Y₃AlC₃ (No. 51); r2SCAN+SOC (remark: The undoped crystal's own electrons and holes change the coefficient by 10 μV/K or more up to 10²¹ per cm³ at 300 K, up to 10²¹ at 600 K and up to 10²¹ at 900 K, and the second set's often at heavier doping and lower temperature too. Those values, of which some even have their sign reversed, hang on the overlap, and on giving electrons and holes the same relaxation time. r2SCAN can close a real gap. HSE06 gives these bands no gap); Seebeck coefficient at zero doping and T = 300 K: 2 μV K⁻¹; Seebeck coefficient at zero doping and T = 900 K: -2 μV K⁻¹
BaSrCaAs₂ (No. 36); DFT (PBEsol) (remark: doubtful); one-third of the trace of the high-frequency dielectric tensor: 8.359; mean phonon thermal conductivity κ_ph at a temperature of 300 K: 1.104 W/(m·K); Tr(κ_L)/3 at room temperature with zero isotopic mass variance: 1.109 W/(m·K); n_∞ (orientational average): 2.891
Tl₃BSe₃(101̄) (No. 11); r2SCAN meta-GGA; surface energy: 0.14 J m⁻²
Mg₃VS₄ (No. 139), temperature: 300, grain: 20; Boltzmann equation in r2SCAN+rVV10; mean ratio of phonon line width to phonon frequency at room temperature (DFT-BTE, r2SCAN): 1.00 %; coherence fraction κ_C/(κ_P + κ_C) at room temperature from r2SCAN BTE calculations: 2.29 %
CV₂ (No. 164); DFT (PBEsol); elastic constant C13: 111.4 GPa; elastic constant C33: 472.9 GPa; elastic constant C44: 53.60 GPa; Poisson's ratio (Voigt–Reuss–Hill average): 0.320; longitudinal wave speed c_L in a polycrystal: 7.845 km s⁻¹; polycrystalline transverse sound velocity: 4.040 km s⁻¹
BaSrPt₂Ge₆ (No. 38), uniaxial strain ε = -0.5% along [001]; PET-MAD-S 1.6 (machine-learned potential); frequency of the lowest Γ-point optical mode (negative values denote imaginary frequencies): 65.79 cm-1
Fe₇Co (No. 71), Co_Fe–Fe_Co double antisite, charge: 0; r2SCAN meta-GGA; antisite pair formation energy (nearby sites): 0.04 eV
ordered Hg₀.₂₅Cd₀.₇₅Te (No. 215), substitutional Li impurity at the Cd site, Δμ at the growth limit of lowest defect ΔH_f; r2SCAN+rVV10 with HSE06 band edges; formation energy for E_F in the middle of the band gap: 0.28 eV
LaB₂O₄Cl (No. 2), T = 300 K; r2SCAN meta-GGA; 50% thermal conductivity accumulation frequency at 100 nm grain size: 187 cm-1; 90% thermal conductivity accumulation frequency at 100 nm grain size: 790 cm-1
TaRu₃ (No. 221); r2SCAN meta-GGA; energy below which phonons contribute half of the electrical resistivity at 77 K: 15 meV
NaRbBi2Se4 (C2); r2SCAN meta-GGA; frequency of the lowest Γ-point optical mode (negative values denote imaginary frequencies): 32.58 cm-1; one-third of the trace of the high-frequency dielectric tensor: 6.698; n_∞ (orientational average): 2.588
Sr₄Cu (No. 221); r2SCAN meta-GGA; abs. cross section per particle volume (small sphere in water, 400–700 nm): 63 μm²/μm³; abs. cross section per particle volume (small sphere in water, 700–1350 nm): 7.7 μm²/μm³
gadolinium dicarbide (No. 139); r2SCANh; atomic volume: 14.5 Å³/atom
Li₂Nb₄O₁₁ (No. 12), free holes; HSE06+SOC (remark: The holes are so heavy that they may hop rather than move in bands, which the calculation assumes); S at carrier concentration 1e+18 cm⁻³ and T = 600 K: 807 μV K⁻¹; S at carrier concentration 1e+19 cm⁻³ and T = 600 K: 609 μV K⁻¹; S at carrier concentration 1e+20 cm⁻³ and T = 600 K: 410 μV K⁻¹; S at carrier concentration 1e+21 cm⁻³ and T = 600 K: 210 μV K⁻¹
Ca2La2MgTi3O12 (P1); HSE06 hybrid DFT; net magnetic moment μ: 0.00 Bohr magnetons per atom
SrV2O6 (C2/m), Li on Sr's site, in the growth that favours it most; r2SCAN with HSE06 band edges (remark: further charges may be stable; The perfect crystal gains by a distortion that a defect or a carrier set off in another calculation, so it is probably unstable at 0 K, and these numbers are for the undistorted form); formation energy for E_F in the middle of the band gap: 0.58 eV
Zr-Hf-Lu-Ti-O glass (cation ratio Zr:Hf:Lu:Ti = 51:29:12:8); r2SCAN+rVV10 (remark: a learned potential made the glass); ρ: 6.98 g/cm^3
Y2Ni2Ga (Immm), +1.5% biaxial strain in the (001) plane; optB86b-vdW; density of states within about 0.2 eV of the Fermi energy: 0.705 states/eV per atom; ΔE vs. the undeformed cell: 3.838 meV per atom; mean in-plane stress σ_∥ (positive = tensile): 2.206 GPa
ZrMn₆GaPb₅ (No. 187); r2SCAN meta-GGA (remark: not the ground state); unit cell dimension a: 5.754 Å; unit cell dimension c: 9.316 Å; mass density: 9.489 g/cm^3; mean NN distance: 2.872 Å
MgBe₂O₃ (No. 44); r2SCAN meta-GGA; heat of formation: -2.84 eV/atom
Ta₃Ni₄ (No. 139); r2SCAN meta-GGA; density of states within about 0.2 eV of the Fermi energy: 0.467 states/eV per atom
In₂AlGaTe₄ (No. 1); PET-OMAD-S (machine-learned potential); frequency of the lowest Γ-point optical mode (negative values denote imaginary frequencies): 22.64 cm-1
HgMn₂Te₄ (No. 227); r2SCAN, from the optical spectrum; Drude plasma frequency: 2.43 eV
Sr8PdIn2 (C2/m); r2SCAN meta-GGA; DOS at E_F: 0.67 per eV per atom